DFT results

formula; symmetry; method; remark; result
Na3Mn2SbO6; C2/m; PBE+U; -; magnetic moment per formula unit 0.00 μB
Li3Au3GeSb2; Imm2, orthorhombic; DFT-r2SCAN; -; magnetic moment 0.00 μB per formula unit
TaPt2Be; P4/mmm, tetragonal; DFT-r2SCAN; -; net moment per formula unit 0.00 μB
VCl2; Fd-3m, cubic; r2SCAN+rVV10; -; magnetic moment per formula unit 0.00 μB
D022 VPt3; I4/mmm, tetragonal; WC; other calculations of this phase find no net moment; magnetic moment per formula unit 0.55 μB
UMn2Sn2; I4/mmm; DFT (LDA); not the ground state; net moment 6.67 μB/formula unit
Na2Ba4Ru2O11; Amm2, orthorhombic; DFT-r2SCAN; -; magnetic moment 0.00 μB/formula unit
Mo3S7; P1, triclinic; r2SCAN+rVV10; -; total magnetization 0.00 μB per formula unit
L12 CrPt3; Pm-3m, cubic; DFT-r2SCAN; -; total magnetic moment 2.95 μB per formula unit
PbNbS2; P6_3/mmc, hexagonal; r2SCAN+rVV10; -; magnetic moment per formula unit 0.00 μB
MnFeCo2Ni6; P2_1/m, monoclinic; DFT-PBEsol; another spin order may be lower; magnetic moment 12.78 μB per formula unit
Mn3Cu; Pmmn; DFT-r2SCAN; "doubtful; another spin order may be lower"; total magnetization per formula unit 3.05 Bohr magnetons